Simulation summary

With r2SCAN+rVV10 with HSE06 band edges, we obtain for Pnma GeSe(001) on P-4m2 AlGaAs2(001) [zincblende (100)] a valence offset (film less substrate) of 0.05 eV and a conduction offset (film less substrate) of -0.37 eV. Calculations on magnesium germanium phosphide (001)/copper(I) bromide (100) with r2SCAN+rVV10 (remark: not checked against measurements) yield a valence offset (film less substrate) of -1.22 eV and a conduction offset (film less substrate) of -0.41 eV. With r2SCAN+rVV10, we obtain for cadmium tin phosphide (110)/beryllium telluride (110) (remark: not checked against measurements) a valence offset (film less substrate) of -0.17 eV and a conduction offset (film less substrate) of -1.36 eV. Calculations on Pm-3m CsCl(110) on P21/m ZrS3(001) with r2SCAN+rVV10 with HSE06 band edges yield a valence offset (film less substrate) of -0.136 eV and a conduction offset (film less substrate) of 4.49 eV. Calculations on LiC(112)/indium phosphide (110) with r2SCAN+rVV10 with HSE06 band edges yield a valence offset (film less substrate) of -2.74 eV and a conduction offset (film less substrate) of 0.521 eV. With r2SCAN+rVV10 with HSE06 band edges, we obtain for P4/nmm ThOS(001) on Fdd2 Au2O3(110) a valence offset (film less substrate) of -0.237 eV and a conduction offset (film less substrate) of -0.890 eV. Calculations on arsenic triselenide (010)/KErS2(10-14) with r2SCAN+rVV10 with HSE06 band edges (remark: 4f levels left out) yield a valence offset (film less substrate) of 0.13 eV and a conduction offset (film less substrate) of -1.10 eV. Calculations on gallium phosphide (110)/antimony trisulfide (100) with r2SCAN+rVV10 with HSE06 band edges yield a valence offset (film less substrate) of 0.720 eV and a conduction offset (film less substrate) of 1.15 eV. With r2SCAN+rVV10 with HSE06 band edges, we obtain for sodium chloride (100)/neodymium oxybromide (001) (remark: 4f levels left out) a valence offset (film less substrate) of -0.161 eV and a conduction offset (film less substrate) of 1.03 eV. With r2SCAN+rVV10 with HSE06 band edges, we obtain for TiPtGe(110)/strontium peroxide (001) a valence offset (film less substrate) of 2.33 eV and a conduction offset (film less substrate) of -0.87 eV. Calculations on ilmenite-type calcium stannate (01-12)/6H silicon carbide (0001)B with r2SCAN+rVV10 with HSE06 band edges yield a valence offset (film less substrate) of -1.93 eV and a conduction offset (film less substrate) of -0.0382 eV. With r2SCAN+rVV10 with HSE06 band edges, we obtain for SrCaSi(100)/titanium dioxide (101) [I41/amd] a valence offset (film less substrate) of 2.92 eV and a conduction offset (film less substrate) of 0.17 eV.